Au2 Ca3 Rh1 in No. 62
functional: r2SCAN meta-GGA
energy above hull: 38 meV/atom
cohesive energy: 3.76 eV/atom
states at Fermi level: 0.50 per eV per atom
unenhanced Sommerfeld coefficient: 7.08 mJ/(mol K²)
density: 6.91 g/cm³
formation energy with spin-orbit coupling: -0.678 eV/atom

amorphous Al0.46Si0.38Hf0.16O1.77
functional: r2SCAN+rVV10
remark: a learned potential made the glass
vibrational entropy at 300 K: 1.80 k_B per atom
zero-point energy: 92.4 meV/atom

Hf2 S5 Te1 V1 in No. 156
functional: PBEsol+DMFT
electronic heat capacity coefficient γ: 59.418 mJ/(mol K²)

Ba1 Ir1 Ni1 Si2 in No. 119
functional: PBEsol+DMFT
electronic heat capacity coefficient γ: 6.865 mJ/(mol K²)

Au3In2 with 3 of 8 In atoms replaced by Bi
functional: r2SCAN meta-GGA
remark: it fails the test of stability
volume change on forming from the elements: 1.12 %
heat of formation: -0.114 eV/atom
energy above competing phases: 0.028 eV/atom

Ag1 Al2 Au5 in No. 71
functional: r2SCAN meta-GGA
energy above hull: 96 meV/atom
cohesive energy: 3.56 eV/atom
states at Fermi level: 0.29 per eV per atom
unenhanced Sommerfeld coefficient: 5.52 mJ/(mol K²)
density: 13.85 g/cm³
formation energy with spin-orbit coupling: -0.178 eV/atom

C8H4KNO2 in P21/c
functional: r2SCAN+rVV10
vibrational entropy (50 K): 26 J/(mol K)
vibrational entropy (100 K): 67 J/(mol K)
vibrational entropy (200 K): 136 J/(mol K)
vibrational entropy (298 K): 195 J/(mol K)
vibrational entropy (600 K): 347 J/(mol K)
vibrational entropy (1000 K): 501 J/(mol K)

In1 Mg1 Ru1 in No. 63
functional: r2SCAN meta-GGA
energy above hull: 90 meV/atom
cohesive energy: 3.56 eV/atom
states at Fermi level: 0.43 per eV per atom
unenhanced Sommerfeld coefficient: 3.03 mJ/(mol K²)
density: 7.58 g/cm³

CuMoO3F2 in P21/m
functional: r2SCAN meta-GGA
vibrational entropy (50 K): 13.3 J/(mol K)
vibrational entropy (100 K): 42.0 J/(mol K)
vibrational entropy (200 K): 102.2 J/(mol K)
vibrational entropy (298 K): 151.2 J/(mol K)
vibrational entropy (600 K): 256.2 J/(mol K)
vibrational entropy (1000 K): 340.9 J/(mol K)

NiW3B4 in Cm
functional: PBEsol+DMFT
electronic heat capacity coefficient γ: 7.088 mJ/(mol K²)

Bi1 Ga1 Pt2 Zr2 in No. 122
functional: r2SCAN meta-GGA
vibrational entropy (50 K): 24.0 J/(mol K)
vibrational entropy (100 K): 78.6 J/(mol K)
vibrational entropy (200 K): 163.8 J/(mol K)
vibrational entropy (298 K): 219.6 J/(mol K)
vibrational entropy (600 K): 321.6 J/(mol K)
vibrational entropy (1000 K): 397.8 J/(mol K)

MnCoAl2 in P4/mmm
functional: r2SCAN meta-GGA
energy above hull: 20 meV/atom
cohesive energy: 4.20 eV/atom
states at Fermi level: 0.33 per eV per atom
unenhanced Sommerfeld coefficient: 3.12 mJ/(mol K²)
density: 5.62 g/cm³

Co1 Mg1 Zn1 in No. 74
functional: r2SCAN meta-GGA
energy above hull: 0.0 meV/atom
cohesive energy: 2.72 eV/atom
states at Fermi level: 0.36 per eV per atom
unenhanced Sommerfeld coefficient: 2.58 mJ/(mol K²)
density: 5.70 g/cm³

NiRhIr in I4mm
functional: r2SCAN meta-GGA
energy above hull: 62 meV/atom
cohesive energy: 5.70 eV/atom
states at Fermi level: 1.21 per eV per atom
unenhanced Sommerfeld coefficient: 8.55 mJ/(mol K²)
density: 15.21 g/cm³
formation energy with spin-orbit coupling: 0.031 eV/atom

Al1 N2 Ti1 in No. 59
functional: PBEsol+DMFT
electronic heat capacity coefficient γ: 4.012 mJ/(mol K²)

Cs2Cu2VTe4 in C222
functional: r2SCAN+rVV10
energy above hull: 0.0 meV/atom
cohesive energy: 3.45 eV/atom
states at Fermi level: 0.27 per eV per atom
unenhanced Sommerfeld coefficient: 5.76 mJ/(mol K²)
density: 5.56 g/cm³
formation energy with spin-orbit coupling: -0.688 eV/atom